DFT results

G₀W₀@r2SCAN, with spin-orbit coupling where it matters, at 300 K predicts that rhombohedral TlBa2NbO6 (R-3m) has an n-type DOS effective mass m_d* at the G₀W₀ level of 1.12 m_0.